Simulation summary

| crystal | space group | case | experiment | functional | remark | surface energy [J/m2] |
|---|---|---|---|---|---|---|
| tetragonal AgIn2AsSe2 (100) | I-4m2, tetragonal | 10.7 Å thick film | - | WC | doubtful: it includes the strain energy of another functional's geometry | 0.44 |
| orthorhombic Hf2Ni3Si4 (101) | Cmce, orthorhombic | spin-paired calculation | - | DFT (r2SCAN) | - | 1.80 |
| orthorhombic Zn2PN3 (100) | Cmc2_1, orthorhombic | - | - | r2SCAN+rVV10 | - | 1.63 |
| monoclinic PbYBiZrO6 (010) | P2/c, monoclinic | - | - | r2SCAN+rVV10 | - | 0.20 |
| monoclinic Ge2TeSe (100) | C2/m, monoclinic | - | - | r2SCAN+rVV10 | - | 0.15 |
| rhombohedral LaZnAsO (10-14) | R-3m, rhombohedral | top layer ZnO, then LaAs | - | DFT (r2SCAN) | - | 0.54 |
| monoclinic SiO2 (201) | Pm, monoclinic | - | SiO2 (amorphous): mean surface energy = 0.27 J/m² (surface enthalpy) | DFT (r2SCAN) | may be polar | 2.23 |
| BaPtZn3 | I4mm | (100) surface, 8.8 Å film | - | DFT (r2SCAN) | doubtful: it includes the strain energy of another functional's geometry | 0.64 |
| orthorhombic TaVWSi6 (100) | Fmm2, orthorhombic | 9.1 Å thick film | - | DFT (r2SCAN) | - | 2.22 |
| monoclinic Ce2MnSe4 (101) | P2_1, monoclinic | - | - | DFT (r2SCAN) | perhaps lowered by a distortion | 0.44 |
| Ta6NiOs | Pm-3 | (321) surface, no spin | - | DFT (r2SCAN) | - | 2.99 |
| monoclinic Ca3TbAlTi3O12 (11-3) | Pc, monoclinic | - | - | DFT (r2SCAN) | - | 1.42 |
| cubic HfAu2Zn (110) | Fm-3m, cubic | - | - | DFT (r2SCAN) | - | 1.42 |
| tetragonal Zn2GeSe4 (001) | I-4, tetragonal | - | - | DFT (r2SCAN) | - | 0.50 |
| orthorhombic CaPb7Zr4Ti4O24 (100) | Fmm2, orthorhombic | - | - | DFT (r2SCAN) | - | 1.07 |
| hexagonal Al3Mo8N16 (0001) | P6_3/mmc, hexagonal | - | - | DFT (r2SCAN) | - | 1.61 |
| cubic Li2PtIn (110) | F-43m, cubic | top layer Li2PtIn, then Li2PtIn | - | DFT (r2SCAN) | - | 0.93 |
| monoclinic MgAg8Sn2 (110) | C2/m, monoclinic | 3.9 Å thick film | - | DFT (r2SCAN) | - | 0.89 |
| orthorhombic ScMgNi (001) | Cmcm, orthorhombic | top layer half a layer of ScMgNi, then ScMgNi | - | DFT (r2SCAN) | - | 1.44 |
| WC-type RuB (11-20) | - | 7.1 Å thick film | - | optPBE-vdW | - | 3.08 |
| orthorhombic BaPtBi (211) | Pnma, orthorhombic | - | - | r2SCAN+rVV10 | - | 0.66 |
| trigonal Sr4Ni3O9 (10-10) | P321, trigonal | - | - | DFT (r2SCAN) | - | 1.23 |
| tetragonal SrPb3OSe3 (110) | P4/mmm, tetragonal | - | - | r2SCAN+rVV10 | perhaps lowered by a distortion | 0.24 |
| trigonal SrZnBiH (11-20) | P3m1, trigonal | 6.7 Å thick film | - | PET-OMat-S (machine-learned potential) | - | 0.43 |
| tetragonal ZnIn2Te4 (102) | I-4, tetragonal | - | - | r2SCAN+rVV10 | - | 0.51 |
| orthorhombic SnWO4 (100) | - | top layer 2 O, then 2 O and W | - | DFT (r2SCAN) | - | 0.40 |
| monoclinic Mg2Sn2AsP3 (100) | C2, monoclinic | - | - | r2SCAN+rVV10 | - | 0.96 |
| trigonal Sr2MgH6 (10-10) | P-3m1, trigonal | top layer H, then Sr | - | DFT (r2SCAN) | - | 0.74 |
| hexagonal GdAuSn (10-10) | P6_3mc, hexagonal | 12.1 Å thick film | - | HISS | doubtful: it includes the strain energy of another functional's geometry | 1.45 |
| HfNiCuIn | F-43m | (100) surface, ending in half a plane of NiCu over HfIn | - | DFT (r2SCAN) | - | 2.08 |
| orthorhombic CaMgPb (100) | Pnma, orthorhombic | - | - | DFT (r2SCAN) | - | 0.72 |
| BaCaPt | P4/nmm | (100) surface, 11.8 Å film | - | r2SCAN+SOC | - | 0.48 |